| compound | symmetry | method | result |
|---|---|---|---|
| monoclinic Ag5Ga3 | C2/m, #12 | PET-OMAD-S (machine-learned potential) | conventional cell volume (16 atoms) 263.1 Å³; volume per atom 16.44 Å³ |
| rhombohedral ordered In0.4Ga0.6P | R3m, #160 | PET-OMat-S (machine-learned potential) | conventional cell volume (hexagonal axes) 692.0 Å³; number of atoms in the cell 30 |
| monoclinic Bi5Rh2 | C2/c, #15 | r2SCAN+rVV10 | unit cell volume (28 atoms) 689.6 Å³ |
| norsethite barium magnesium carbonate | R-3m, #166 | HSE06 hybrid DFT | cell volume (hexagonal axes, Z = 3) 367.8 Å³ |
| Pd4Zn2GaGe | P4/mmm | r2SCAN meta-GGA | unit cell volume 114.6 Å³; number of atoms in the cell 8 |
| Hg3Zn2S5 | I-4m2 | HSE06 hybrid DFT | unit cell volume 468.6 Å³; number of formula units Z 2 |
| tetragonal PdSb3Zr2 | P-4m2, #115 | DFT-LDA | cell volume (6 atoms) 128.5 Å³ |
| hexagonal LaPRu | P6_3/mmc, #194 | WC | conventional cell volume 120.6 Å³; number of atoms in the cell 6 |
| monoclinic Bi2Sb2Se3Te3 | Pm, #6 | GGA-PBE | unit cell volume 334.5 Å³; number of atoms in the cell 10; volume per atom 33.45 Å³ |
| α-elemental tin | Fd-3m, #227 | GGA-PBEsol | volume of the conventional unit cell (8 atoms) 279.7 Å³ |
| cubic AlBTi3 | Pm-3m, #221 | PET-OMat-S (machine-learned potential) | volume of the unit cell (5 atoms) 77.78 Å³; volume per atom 15.56 Å³ |
| tetragonal Cd2HgSeTe2 | I-4m2, #119 | PET-OMat-S (machine-learned potential) | cell volume 411.6 Å³; number of formula units Z 2 |
| rhombohedral Cl3Cs2I3Zr | R3m, #160 | r2SCAN+rVV10 | conventional cell volume (hexagonal axes) 1034 Å³; number of atoms in the cell 27 |
| tetragonal EuGeLi2S4 | I-42m, #121 | B3LYP | unit-cell volume (Z = 2) 348.3 Å³; volume per atom 21.77 Å³ |
| tetragonal AuGdTe2 | P-42_1m, #113 | r2SCAN meta-GGA | unit cell volume 235.6 Å³; number of atoms in the cell 8 |
| tetragonal AgIr5 | P4/mmm, #123 | GGA-PBEsol | unit cell volume (Z = 1) 86.99 Å³; volume per atom 14.50 Å³ |